Crystal & Theory & Remark & Vibrational entropy S_vib at 300 K [k_B per atom] & Zero-point energy [meV per atom] \\
\hline
melt-quenched amorphous C89Si11 (mass density 3.020 g cm⁻³) & r²SCAN+rVV10 & a learned potential made the glass & 0.675 & 153 \\
melt-quenched amorphous (CaO)0.383(Al2O3)0.185(SiO2)0.368(MgO)0.065 & r²SCAN+rVV10 & a learned potential made the glass & 1.95 & 86.2 \\
melt-quenched amorphous S70Ge15Te15 & r²SCAN+rVV10 & a learned potential made the glass & 4.14 & 38.6 \\
melt-quenched amorphous Se50Te34Ge16 & r²SCAN+rVV10 & a learned potential made the glass & 5.38 & 23.6 \\
a-Fe57Co30Ta13 & DFT (r2SCAN) & a learned potential made the glass; some cells are partly ordered & 3.72 & 34.9 \\
melt-quenched amorphous Se65Ge30As5 & r²SCAN+rVV10 & a learned potential made the glass & 4.79 & 28.5 \\
melt-quenched amorphous Al2O3-HfO2-SiO2-Sc2O3 (molar ratio 20.4:39.5:33.1:7) & r²SCAN+rVV10 & a learned potential made the glass & 1.95 & 84.9 \\
melt-quenched amorphous Al2O3-La2O3-Y2O3-HfO2 (molar ratio 38:27.8:19.4:14.8) & r²SCAN+rVV10 & a learned potential made the glass & 2.39 & 69.6 \\
melt-quenched amorphous Se40Ge34As26 & r²SCAN+rVV10 & a learned potential made the glass & 4.67 & 28.0 \\
amorphous As40Ge30Se30 & r²SCAN+rVV10 & a learned potential made the glass & 4.57 & 28.7 \\
amorphous Si50K30B20 oxide & r²SCAN+rVV10 & a learned potential made the glass; the cells have voids & 2.25 & 95.6 \\
melt-quenched amorphous Ta2O5-HfO2 (molar ratio 35.1:64.9) & r²SCAN+rVV10 & a learned potential made the glass & 2.45 & 70.1 \\
melt-quenched amorphous In2O3-SnO2 (49.6 mol% SnO2, balance In2O3) & r²SCAN+rVV10 & a learned potential made the glass & 2.60 & 63.1 \\
melt-quenched amorphous Te58S22Ge20 & r²SCAN+rVV10 & a learned potential made the glass & 5.22 & 26.1 \\
melt-quenched amorphous Se48As31Ge12Sb9 & r²SCAN+rVV10 & a learned potential made the glass & 4.94 & 26.6 \\
melt-quenched amorphous Zr0.58Hf0.42O1.45N0.36 & r²SCAN+rVV10 & a learned potential made the glass & 2.36 & 67.9 \\